Computed values

Y2CoNiGe4 (#38) by r2SCAN meta-GGA → states at the Fermi level per eV per atom of its element (Y 4d) 0.51, states at the Fermi level per eV per atom of its element (Co 3d) 0.72, states at the Fermi level per eV per atom of its element (Ni 3d) 0.41, states at the Fermi level per eV per atom of its element (Ge 4s) 0.052, states at the Fermi level per eV per atom of its element (Ge 4p) 0.24
monolayer Bi2Se3 on TiS2 by r2SCAN+rVV10 → unrelaxed work of separation 0.250 J/m², spacing 3.25 Å, work function of the contact 6.00 eV, change of vacuum level on adding the sheet -0.213 eV